Calculated properties

compound; method; remark; local spin moment on Tm [Bohr magnetons]; measured
hexagonal close-packed thulium; PBE+D3; 4f moments left out; 0.00; ordered moment 7 μB (hexagonal, for Tm, neutron diffraction)